potassium tantalum tungsten oxide (K3Ta2W2O12) (P4/mmm, tetragonal) / r²SCAN / unit-cell volume (19 atoms): 242.2 Å³ / volume per atom: 12.75 Å³